Calculated properties

## LuInSi<sub>2</sub>O<sub>7</sub> (C2, No. 5)
r2SCAN results
mean distance from In to its 6 nearest neighbours: 2.180 Å
mean distance from Lu to its 6 nearest neighbours: 2.232 Å